HSE06 run on Li2CaHgCl6 (R3) finished: calculated lowest direct bandgap = 4.24 eV, calculated band gap in the presence of spin-orbit coupling = 4.14 eV, calculated smallest same-k valence-to-conduction gap with SOC = 4.21 eV
r²SCAN run on Fe7Co3Al10 (P2/m) finished: shear modulus μ = 100 GPa, elastic modulus (E) = 244 GPa